DFT results

## Al11FeY (C2/m, monoclinic)
r²SCAN results
elastic stiffness C11: 166 GPa
elastic stiffness C12: 50.3 GPa
elastic stiffness C13: 60.9 GPa
elastic stiffness C22: 170 GPa
elastic stiffness C23: 70.9 GPa
elastic stiffness C33: 120 GPa

## C16H40CuN14 (I4/m, tetragonal)
r²SCAN+rVV10 results
elastic stiffness C11: 17.4 GPa
elastic stiffness C12: 8.7 GPa
elastic stiffness C13: 8.6 GPa
elastic stiffness C33: 18.7 GPa
elastic stiffness C44: 1.7 GPa
elastic stiffness C66: 1.7 GPa

## C24H24I2S2Si2 (P-1, triclinic)
r²SCAN+rVV10 results
elastic stiffness C45: 0.9 GPa
elastic stiffness C46: 1.2 GPa
elastic stiffness C56: 0.2 GPa

## CaIn2F6 (C2/c)
r²SCAN results
elastic stiffness C11: 102 GPa
elastic stiffness C12: 51.7 GPa
elastic stiffness C13: 52.7 GPa
elastic stiffness C22: 90.0 GPa
elastic stiffness C23: 46.2 GPa
elastic stiffness C33: 155 GPa